{"compound": "tetragonal Cs3MnCl5", "space_group": "I4/mcm, No. 140", "method": "r2SCAN+rVV10", "volume of the unit cell (Z = 4) [Å³]": 1211}
{"compound": "C6H5NO3", "space_group": "P21/m", "method": "PET-OMAD-S+D3(BJ) (machine-learned potential)", "volume of the unit cell (Z = 2) [Å³]": 288.8}
{"compound": "orthorhombic CrOsO4", "space_group": "Pnc2, No. 30", "method": "r2SCAN", "volume of the unit cell [Å³]": 122.5, "number of formula units Z": 2}
{"compound": "hexagonal-diamond Ge", "space_group": "P63/mmc", "method": "PBEsol", "volume of the unit cell (4 atoms) [Å³]": 91.11}